Calculated properties

SevenNet-0 (machine-learned potential) run on AlB2P3 in P3m1 (remark: without LO-TO splitting) finished: maximum zone-center phonon frequency (no LO-TO splitting) = 638 cm-1
DFT (r2SCAN) run on Ba4LaPd3O12 in C2/m finished: volume dependence of the magnetic moment, ∂ln m/∂ln V = 0.15, B = 100 GPa
r2SCAN + spin-orbit coupling run on In₄Mn₅Pd₁₀Sb in R3̄m, no. 166 finished: MCA constant = -0.024 MJ/m³, anisotropy energy E_ani = -0.0098 meV per magnetic atom, total spin magnetisation (μ₀M_spin) = 0.79 T
DFT (r2SCAN) run on Ca4Zn in I4/mmm finished: elastic shear modulus = 14.1 GPa, E-modulus = 34.9 GPa, Poisson's ratio = 0.24, calculated density = 2.13 g/cc, B = 22.0 GPa, universal elastic anisotropy (A_U) = 0.43
r2SCAN+rVV10 run on R3̄m NaInS₂(101̄1)/C2/c SrSiO₃(100) interface, coincidence cell 3 finished: work of separation = 0.703 J/m², shortest nearest-neighbor distance across the interface = 2.24 Å, potential step due to the interface dipole = 1.07 eV
r2SCAN+rVV10 and r2SCAN run on ordered Hg₀.₅Cd₀.₅Te in Cm, no. 8 (remark: signs depend on the cell's orientation) finished: piezoelectric constant d31 = 3.3 pC/N, piezoelectric constant d32 = -1.8 pC/N, piezoelectric constant d33 = -2.4 pC/N, piezoelectric constant d35 = -2.0 pC/N
r2SCAN+U and HSE06 run on Mn₃O₈Te in P1, no. 1 (remark: signs depend on the cell's orientation) finished: piezoelectric constant e21 = 0.00 C m⁻², piezoelectric constant e22 = 0.07 C m⁻², piezoelectric constant e23 = 0.06 C m⁻², piezoelectric constant e24 = -0.22 C m⁻², piezoelectric constant e25 = -0.28 C m⁻², piezoelectric constant e26 = 0.04 C m⁻²
HSEsol run on Ag₄Ge₇Na₂₀PbSe₂₈ in P1, no. 1 finished: ΔE_f = -0.82 eV atom⁻¹
hybrid DFT (HSE06) run on Fe4Nb18O51 in C2/m finished: computed electronic band gap = 2.72 eV
DFT (r2SCAN) run on Ir₄Ti₃Zn in Pmma, no. 51 finished: Re ε_r at 633 nm wavelength = 11, Im(ε) at 633 nm = 26
DFT (r2SCAN) run on AuPd₃Zn₈ in C2/m, no. 12 finished: interband imaginary permittivity ε″ at 3 eV = 10, interband imaginary permittivity ε″ at 5 eV = 6.5
r2SCAN+rVV10 with HSE06 band edges run on AcAgCaTe₃ in P2₁/m, no. 11, V_Ac defect, at the defect's most favorable μ limit (remark: further charges may be stable) finished: E_form (E_F at midgap) = 1.93 eV
DFT (r2SCAN) run on α-germanium monosulfide, Si_S defect, doped with 12.5% silicon finished: computed energy of the lowest unoccupied state relative to the highest occupied state = 0.000 eV
DFT (r2SCAN) run on CaO₅Sn₂ in P1̄, no. 2 finished: C11 = 255 GPa, C12 = 131 GPa, C13 = 92.6 GPa, C22 = 203 GPa, C23 = 107 GPa, C33 = 221 GPa
r2SCAN+rVV10 run on BiSc₄Te₃ in I4/mmm, no. 139 finished: ⟨V_Bader⟩(Bi) = 39.8 Å3, ⟨V_Bader⟩(Sc) = 12.6 Å3, ⟨V_Bader⟩(Te) = 38.1 Å3
DFT (r2SCAN) run on BSb₂Ti₅Zr in Amm2, no. 38 finished: mean nearest-neighbour (NN) distance of zirconium for a coordination number of 2 = 2.824 Å
r2SCAN+rVV10 with HSE06 band edges run on Cd3Se2S in Cc, Dy on Cd's site, site 4a at 0 0.08 0, in the growth that favours it most finished: E_form (E_F at midgap) = 0.60 eV
r2SCAN+rVV10 run on Rb2AgScI6 in Fm-3m finished: 4p orbital population per Rb atom (occupied states) = 6.0, rubidium 4p band centre (filled states only, valence band top at zero) = -10.46 eV, 4d orbital population per Ag atom (occupied states) = 9.9, silver 4d band centre (filled states only, valence band top at zero) = -2.82 eV, 3d orbital population per Sc atom (occupied states) = 1.7, 5p orbital population per I atom (occupied states) = 5.5
DFT (r2SCAN) run on rutile titanium dioxide in P4₂/mnm, no. 136 finished: r2SCAN electronic dielectric constant = 6.99 [measured: electronic permittivity = 7.3 (rutile, square of refractive index)]
hybrid DFT (HSE06) run on ordered Sn₀.₆₂₅Si₀.₃₇₅ in P4̄m2, no. 115, +3.38% shear deformation between [110] and [001] finished: computed electronic band gap = 0.00 eV
DFT (r2SCAN) run on CaGaN in P4/nmm finished: interband imaginary permittivity ε″ at 3 eV = 4.3, interband imaginary permittivity ε″ at 5 eV = 7.6
r2SCAN shifted to the HSE06 gap run on Na3LiCuTeO6 in C2 finished: zero-frequency electronic refractive index = 1.74, high-frequency dielectric constant = 3.01, real part of the complex refractive index at 589 nm = 1.76, Δn (long-wavelength limit) = 0.107, refractive-index anisotropy at 589 nm = 0.121, Abbe's number = 42
r2SCAN shifted to the HSE06 gap run on cryolite-type Cl₆Na₃Sc finished: zero-frequency electronic refractive index = 1.69, high-frequency dielectric constant = 2.85, real part of the complex refractive index at 589 nm = 1.72, Δn (long-wavelength limit) = 0.007, refractive-index anisotropy at 589 nm = 0.008, Abbe's number = 36
DFT (r2SCAN) run on Cu₃Sr in P6₃/mmc, no. 194 finished: bandwidth of hyperbolic dispersion = 0.00 eV, absorptive part ε_2 of the interband dielectric function averaged from 800 to 2500 nm = 37
DFT (r2SCAN) run on Fe3RhAs8 in P2/m finished: 3d orbital population per Fe atom (occupied states) = 7.0, DOS-weighted average of E − E_F over occupied Fe 3d states = -2.04 eV, 4d orbital population per Rh atom (occupied states) = 8.2, DOS-weighted average of E − E_F over occupied Rh 4d states = -3.45 eV, 4s orbital population per As atom (occupied states) = 1.7, DOS-weighted average of E − E_F over occupied As 4s states = -11.37 eV
r2SCAN+rVV10 run on C₁₄H₁₈BrClN₂ in P1̄, no. 2 finished: ratio of bulk modulus to shear modulus = 2.46, longitudinal elastic wave velocity (v_l) = 3.36 km s⁻¹, transverse speed of sound = 1.73 km s⁻¹, average speed of sound = 1.93 km s⁻¹, θ_D = 271 K, κ_ph,min = 0.84 W/mK
r2SCAN+rVV10 run on P2/c InTaO₄(010)/Pmc2₁ AlGaN₂(010) [wurtzite (10-10)] interface finished: work of separation = 2.30 J/m², shortest nearest-neighbor distance across the interface = 1.92 Å, potential step due to the interface dipole = -0.64 eV
DFT (r2SCAN) run on B₇MnY₃ in Cmcm, no. 63 finished: elastic shear modulus = 150 GPa, E-modulus = 345 GPa, Poisson's ratio = 0.15, calculated density = 5.23 g/cc, B = 164 GPa, universal elastic anisotropy (A_U) = 0.07
DD-r2SCANH run on beta-tetraphosphorus pentasulfide finished: DD-r²SCANH E_g(min. direct) − E_g(fundamental) = 0.00 eV
DFT (r2SCAN) run on CoLa₂Mg₄Rh in Amm2, no. 38 (remark: metallic, and in good metals electrons carry most of the heat) finished: ratio of bulk modulus to shear modulus = 2.35, longitudinal elastic wave velocity (v_l) = 4.07 km s⁻¹, transverse speed of sound = 2.12 km s⁻¹, average speed of sound = 2.37 km s⁻¹, θ_D = 248 K, κ_ph,min = 0.57 W/mK
r2SCAN+rVV10 run on Ba2AlSbS5 in Pnma finished: ΔE_f = -1.66 eV atom⁻¹
DFT (r2SCAN) run on PtGeSe in P21/c finished: V_zz(Ge) = 13.1 ×10²¹ V/m², EFG asymmetry parameter η at the Ge site = 0.23, absolute value of eQV_zz/h at the germanium nucleus = 62.2 MHz, highest NQR transition frequency for Ge = 10.3 MHz, V_zz(Se) = -6.82 ×10²¹ V/m², EFG asymmetry parameter η at the Se site = 0.33